First-principles data

Task: estimate the r²SCAN result for FeRhPt (space group Cmcm).
Answer: bulk modulus 226 GPa

Q: What does r²SCAN+U give for BaCoF₄ (space group I4/mcm)?
A: The field gradient Vzz (Ba) is 3.55 ×10²¹ V/m², the field gradient's asymmetry (Ba) is 0.00, the quadrupole coupling size (Ba) is 20.3 MHz, the highest NQR line (Ba) is 10.1 MHz, the field gradient Vzz (Co) is -5.62 ×10²¹ V/m² and the field gradient's asymmetry (Co) is 0.88.